compound & symmetry & system & method & minimum eigenvalue of the electron effective mass tensor at the HSE06 level [m₀] & HSE06 electron effective mass along the heaviest direction [m₀] & conduction-band DOS effective mass from HSE06 [m₀] & assured electron density-of-states effective mass (HSE06) [m₀] & electron Fermi-surface complexity factor calculated with the HSE06 hybrid functional & assured electron Fermi-surface complexity factor Nv*K* at the HSE06 level \\
\hline
AlSiTe3 & P-31m & carriers: electrons & a calculation of masses (PBEsol's bands fitted to HSE06's, with spin-orbit coupling) & 0.46 & 0.57 & 1.26 & 0.56 & 4.1 & 1.3 \\
cubic Hf3N4 & I-43d & carriers: electrons & hybrid DFT (HSE06) & 0.41 & 0.41 & 0.63 & 0.63 & 1.9 & 1.9 \\
barium hydride iodide & P4/nmm & carriers: electrons & a calculation of masses (PBEsol's bands fitted to HSE06's, without spin-orbit coupling) & 0.39 & 0.81 & 0.49 & 0.49 & 1.1 & 1.1 \\